Computed values

## FeAl5Cd (space group Ama2)
DFT-PBEsol results
cell volume (28 atoms): 437.2 Å³

## HfZr3V4Ge4 (space group I4mm)
DFT-PBEsol results
unit cell volume (24 atoms): 392.1 Å³
volume per atom: 16.34 Å³

## PAuF6 (space group Fm-3m, No. 225)
DFT-PBEsol results
unit cell volume: 562.1 Å³
number of atoms in the cell: 32
volume per atom: 17.57 Å³

## Th3PaO8 (space group Pm-3m, No. 221)
DFT-r2SCAN results
conventional cell volume: 173.5 Å³
number of atoms in the cell: 12

## HgZn4Se4Te (space group R3m, No. 160)
MACE-MPA-0+D3(BJ) (machine-learned potential) results
cell volume (hexagonal axes): 748.2 Å³
number of formula units Z: 3
volume per atom: 24.94 Å³

## TiW3Co8 (space group P-4m2, No. 115)
DFT-r2SCAN results
unit cell volume (12 atoms): 147.9 Å³

## SrCrF6 (space group Fm-3m, No. 225)
SCAN+rVV10 results
unit-cell volume (32 atoms): 600.5 Å³

## rock-salt TiC (space group Fm-3m, No. 225)
DFT-PBEsol results
conventional cell volume (8 atoms): 79.21 Å³

## Li2PbBr4 (space group C2/m, No. 12)
DFT-PBEsol results
volume of the unit cell: 408.8 Å³
number of atoms in the cell: 14

## Zn2Ti3O8 (space group C2/m, No. 12)
DFT-r2SCAN results
volume of the unit cell (26 atoms): 288.6 Å³
volume per atom: 11.10 Å³

## Al2AsP (space group P-4m2)
DFT-PBE results
unit-cell volume (4 atoms): 88.60 Å³

## rock-salt HfN
DFT-PBEsol results
unit cell volume (8 atoms): 90.93 Å³

## Cs3K2AgSb2 (space group R-3m, No. 166)
DFT-PBEsol results
cell volume (hexagonal axes, 24 atoms): 961.3 Å³

## LuAsO4 (space group I4_1/a, No. 88)
DFT-r2SCAN results
conventional cell volume (Z = 4): 268.8 Å³

## CsNbSe3 (space group Cmc2_1, No. 36)
r2SCAN+rVV10 results
volume of the unit cell (20 atoms): 604.0 Å³

## Hg4Zn6SeSTe8 (space group Cm, No. 8)
PET-MAD-S 1.6 (machine-learned potential) results
volume of the unit cell: 1186 Å³
number of atoms in the cell: 40
volume per atom: 29.65 Å³

## RbNaO8I2 (space group R-3m, No. 166)
DFT-PBEsol results
unit cell volume (hexagonal axes): 629.3 Å³
number of formula units Z: 3

## zircon-type LuPO4 (space group I4_1/amd, No. 141)
PET-OMAD-S (machine-learned potential) results
volume of the conventional unit cell: 281.1 Å³
number of formula units Z: 4
volume per atom: 11.71 Å³

## K2SrTa2O7 (space group I4/mmm)
DFT-PBEsol results
volume of the unit cell (Z = 2): 342.1 Å³

## Ag3VS4 (space group C2/c)
DFT-r2SCAN results
unit cell volume: 708.5 Å³
number of formula units Z: 4
volume per atom: 22.14 Å³

## Ca2ZnGa2 (space group Cmcm)
DFT-r2SCAN results
unit cell volume: 459.8 Å³
number of atoms in the cell: 20
volume per atom: 22.99 Å³

## MoPtNi2 (space group I-4m2)
DFT-HSE06 results
cell volume V: 101.3 Å³
number of formula units Z: 2
volume per atom: 12.67 Å³

## Ru3Zn (space group I4/mmm, No. 139)
DFT (LDA) results
cell volume: 104.9 Å³
number of formula units Z: 2

## Ti2CdI4 (space group C2/m, No. 12)
DFT-r2SCAN results
unit-cell volume (Z = 2): 498.0 Å³